Within MGGAC, Ga₄AgPdTi₂ [Amm2, No. 38] is found to have a density of electronic states g(E) within roughly 0.2 eV on either side of the Fermi level of 0.638 states/eV per atom.

Within r²SCAN+rVV10 and r²SCAN, TeSe₂ [C2, No. 5] is found to have an electron Fröhlich coupling constant of 0.150, an electron polaron stabilization energy of 2.4 meV, a polaron-renormalized electron effective mass of 0.15 m0 and a mean energy of the longitudinal polar phonons of 16 meV.